Y4Se3S2 (No. 12) was studied in r²SCAN+rVV10, where its energy width ΔE of the hyperbolic window equals 0.00 eV and its mean interband ε″ (800–2500 nm) equals 7.4.
Within DFT (r2SCAN), the Y-Ir-Zn compound Y3Ir2Zn9 (No. 71) is found to have an energy width ΔE of the hyperbolic window of 0.00 eV and a mean interband ε″ (800–2500 nm) of 46.
Y6BiAs2Se3 (No. 12) was studied in r²SCAN+rVV10, where its energy width ΔE of the hyperbolic window equals 0.00 eV and its mean interband ε″ (800–2500 nm) equals 10.
Within DFT (r2SCAN), Y4TeSe2S (No. 10) is found to have an energy width ΔE of the hyperbolic window of 0.69 eV and a mean interband ε″ (800–2500 nm) of 23.
Within DFT (r2SCAN), Y3MgRhIr2Zn2 (No. 38) is found to have an energy width ΔE of the hyperbolic window of 0.00 eV and a mean interband ε″ (800–2500 nm) of 39.
Within DFT (r2SCAN), NiRh2Zn8 (Immm) is found to have an energy width ΔE of the hyperbolic window of 0.00 eV and a mean interband ε″ (800–2500 nm) of 39.
the Au-Zn compound AuZn13 (No. 12) was studied in DFT (r2SCAN), where its energy width ΔE of the hyperbolic window equals 0.00 eV and its mean interband ε″ (800–2500 nm) equals 76.
Ca3La2Rh2 (C2/m) was studied in DFT (r2SCAN), where its energy width ΔE of the hyperbolic window equals 0.00 eV and its mean interband ε″ (800–2500 nm) equals 32.